{"formula": "Mg2Co12P7", "sg": "P-6, hexagonal", "xc": "r2SCAN", "⟨ε2^inter⟩ (800–2500 nm)": 35}
{"formula": "ThFe4Al8", "sg": "I4/mmm, tetragonal", "xc": "r2SCAN", "⟨ε2^inter⟩ (800–2500 nm)": 40}
{"formula": "Pd2Pt6Zn", "sg": "P42/mnm, tetragonal", "xc": "r2SCAN", "⟨ε2^inter⟩ (800–2500 nm)": 66}
{"formula": "BaIr4Sn6", "sg": "I-42m, tetragonal", "xc": "r2SCAN", "⟨ε2^inter⟩ (800–2500 nm)": 8.3}